Computed values

TlCuHfTe3 [Pnma] by strained cells' stresses (r2SCAN+rVV10) => longitudinal elastic constant supplied to AMSET 57 GPa
TlTeI3 [P2_1/c], temperature: 900, bands: hse06, carriers: holes, doping: 19 by strained cells' stresses (r2SCAN+rVV10) => longitudinal elastic constant supplied to AMSET 22 GPa